Within DFT (PBEsol), monoclinic Pt2Fe2Zr4SbAs3 (space group C2, no. 5) (-4.5% (100) biaxial strain) is found to have a reciprocal of the direction-averaged inverse hole effective mass of 1.562 m_e, an E(ε) − E(0) of 65.32 meV atom⁻¹ and an average of the two in-plane principal stresses (tension taken as positive) of -13.22 GPa. Th3Bi2N2 (space group C2/m) was studied in r2SCAN+rVV10, where its DOS(E_F) equals 0.026 per eV per atom. Within r2SCAN+rVV10, amorphous ZrO2-SiO2-Y2O3 (30.5 mol% SiO2 and 5.3 mol% Y2O3, balance ZrO2) (remark: a learned potential made the glass) is found to have a Born effective charge averaged over O atoms of -2.27 e, a Born effective charge averaged over Si atoms of 3.50 e, a Born effective charge averaged over Y atoms of 3.86 e and a Born effective charge averaged over Zr atoms of 4.99 e. orthorhombic BaCO3 (space group Imm2, no. 44) was studied in WC, where its calculated smallest valence-to-conduction band gap at the same k-point equals 4.409 eV.